{"compound": "PtSe2/BiOI van der Waals heterostructure", "method": "r²SCAN+rVV10 with HSE06 band edges", "remark": "this method failed a lab check: barrier for holes", "valence band step from the top layer to the bottom layer [eV]": -0.917}
{"compound": "WTe2/WSeS van der Waals heterostructure", "method": "r²SCAN+rVV10 with HSE06 band edges", "remark": "this method failed a lab check: barrier for holes", "valence band step from the top layer to the bottom layer [eV]": -1.134}
{"compound": "PtSTe/GeSe van der Waals heterostructure", "method": "r²SCAN+rVV10 with HSE06 band edges", "remark": "this method failed a lab check: barrier for holes", "valence band step from the top layer to the bottom layer [eV]": 0.0208}
{"compound": "MoSeTe/PtSSe van der Waals heterostructure", "method": "r²SCAN+rVV10 with HSE06 band edges", "remark": "this method failed a lab check: barrier for holes", "valence band step from the top layer to the bottom layer [eV]": -0.916}
{"compound": "ZrSeS on PtSeTe", "method": "r²SCAN+rVV10 with HSE06 band edges", "remark": "unreliable, as it has next to no gap; this method failed a lab check: barrier for holes", "valence band step from the top layer to the bottom layer [eV]": 1.21}
{"compound": "W0.75Mo0.25S2/MoSi2N4 van der Waals heterostructure", "method": "r²SCAN+rVV10 with HSE06 band edges", "remark": "this method failed a lab check: barrier for holes", "valence band step from the top layer to the bottom layer [eV]": -0.011}